First-principles data

r2SCAN gives N₂SSr₄ in No. 63 a F_vib(50 K) of 34 meV per atom, a F_vib(100 K) of 30 meV per atom, a F_vib(200 K) of 11 meV per atom, a F_vib(298 K) of -18 meV per atom, a F_vib(600 K) of -149 meV per atom and a F_vib(1000 K) of -382 meV per atom.